First-principles data

Compound; Space group; Case; Method; Remark; Result
La2AlGe3; Imm2; -; r²SCAN; -; volume 24 Å³/atom
Sr2AuGe; P21/m; -; r²SCAN; -; "unscreened plasma energy of free electrons 2.46 eV; least unscreened plasma energy over polarisations 1.41 eV; lowest plasmon 10.84 eV; plasmonic quality −ε1/ε2 at 633 nm 0.22; sunlight absorbed by an opaque piece 53 %; daylight through a 10 nm film 39 %"
Ge34Sb5; P-1; -; r2SCAN+rVV10; -; "shear modulus 40 GPa; Young's modulus 98 GPa"
Y6TeO12; R-3; tellurium antisite on the yttrium site; r2SCAN with HSE06 band edges; further charges may be stable; "transition level above valence band (+3/+2) 1.46 eV; transition level below conduction band (+3/+2) 3.29 eV; transition level above valence band (+2/+1) 1.49 eV; transition level below conduction band (+2/+1) 3.25 eV"
Pd9AuSb2; P4/mmm; -; r²SCAN; -; formation energy -0.3 eV/atom
HfWO4; I-4m2; -; r²SCAN; -; volume 13 Å³/atom
NaCaSiO3(OH); P21; -; r²SCAN; -; bulk modulus 88 GPa
Bi3Te2Se; P-3m1; -; r2SCAN+rVV10; metallic, and in good metals electrons carry most of the heat; "bulk over shear modulus 1.73; longitudinal sound speed 2.73 km/s; transverse sound speed 1.56 km/s; mean sound speed 1.73 km/s; Debye temperature 160 K; minimum lattice thermal conductivity 0.31 W/(m K)"
AgCuPO4; I-4; T/K = 300; r²SCAN; -; "lattice thermal conductivity (a) 2.5 W/(m K); lattice thermal conductivity (b) 2.5 W/(m K); lattice thermal conductivity (c) 1.2 W/(m K)"
MgBe3Se4; Pmn21; -; r2SCAN+rVV10; -; "density 3.98 g/cm³; energy above competing phases 48 meV/atom; cohesive energy 4.06 eV/atom"
Bi2TeS2; R3m; -; r2SCAN+rVV10; -; "highest phonon frequency 250 cm-1; highest longitudinal phonon frequency at gamma 245 cm-1; mean phonon frequency 121 cm-1; Debye temperature of the mean phonon frequency 232 K; widest phonon gap 0 cm-1; zero point energy 22.5 meV/atom"
YCoZnAl2; I4mm; -; SCAN; doubtful: it includes the strain energy of another functional's geometry; formation energy -0.4 eV/atom
SrTiSiO5; C2/c; interstitial H; r2SCAN with HSE06 band edges; further charges may be stable; "unpaired electrons (charge +1) 0.00; unpaired electrons (charge 0) 1"
Rb3KAg2P2; Pm; silver-site cadmium, 1 in every 8 substituted; r²SCAN; -; "lattice constant a 6.399 Å; lattice constant b 6.037 Å; lattice constant c 6.577 Å; mean distance from the doped site to its 2 nearest neighbours 2.484 Å; change in volume per atom 0.800 %"
Y6Fe2Sb; Immm; -; r²SCAN; -; "mean Bader charge (Y) 1.05 e; mean Bader charge (Fe) -2.04 e; mean Bader charge (Sb) -2.22 e"
GdMnTeO6; C2/c; 155Gd Mössbauer effect; r²SCAN; -; "isomer shift against a source in SmPd3 (Gd) 0.55 mm/s; quadrupole coupling (Gd) -5.27 mm/s; field gradient Vzz (Gd) -12.0 ×10²¹ V/m²; field gradient's asymmetry (Gd) 0.26"
Mn2CoNi2PtAl2; P-4m2; -; r2SCAN + spin-orbit coupling; -; spin magnetisation 1.18 T
TlScF4; C2/c; -; r2SCAN shifted to the HSE06 gap; -; "onset of direct absorption at 1 per μm 5.82 eV; calculated onset above band gap 0.31 eV; onset of direct absorption at 10 per μm 5.91 eV; direct absorption at 589 nm 0.00 per μm; efficiency of an ideal solar cell 0.5 μm thick by direct absorption 0.0 %"
amorphous Al2O3; -; interstitial Mg, mean over sites; r²SCAN; "the same calculation in HSE06 failed its lab check; a learned potential made the glass"; "transition level above valence band (+2/+1) 3.95 eV; transition level above valence band (+1/0) 3.25 eV; transition level above valence band (+2/0) 3.60 eV"
Sc3GaC; Pm-3m; electron transport; HSE06 + spin-orbit coupling; -; "highest power factor over relaxation time (300 K) 4.3 ×10¹⁰ W/(m K² s); highest power factor over relaxation time (600 K) 14 ×10¹⁰ W/(m K² s); highest power factor over relaxation time (900 K) 25 ×10¹⁰ W/(m K² s)"
ZrTi6N7; I4/mmm; -; HSE; -; formation energy -1.8 eV/atom
Sr3Ca3TiS8; R-3m; T/K = 300; r2SCAN+rVV10; -; "frequency below which heat is carried (50%) 49 cm-1; frequency below which heat is carried (90%) 126 cm-1"
chalcopyrite MgSiP2; I-42d; +1% uniaxial strain along [100]; r²SCAN; -; "lowest optical phonon at the zone centre (negative if imaginary) 134.0 cm⁻¹; mean lattice thermal conductivity at 300 K 25.94 W/(m K); lattice thermal conductivity across the c axis at 300 K 26.29 W/(m K); lattice thermal conductivity along the c axis at 300 K 25.25 W/(m K); mean lattice thermal conductivity at 300 K with a single isotope of each element 26.55 W/(m K)"
NaAg3TiTe4; P-43m; Hg substituting for Ag, 1 in 12; GGA-PBEsol; -; "net spin moment of the cell 1 μB; largest spin moment on one atom 0.362 μB"